Compound & Space group & System & Theory & Remark & E$_{form}$ (E$_F$ at midgap) [eV] \\
\hline
GaPoBr & P2$_1$/c, #14 & nickel substitutional on gallium (Ni$_{\mathrm{Ga}}$), defect formation energy minimized over growth conditions & r2SCAN+rVV10 with HSE06 band edges & further charges may be stable & 1.24 \\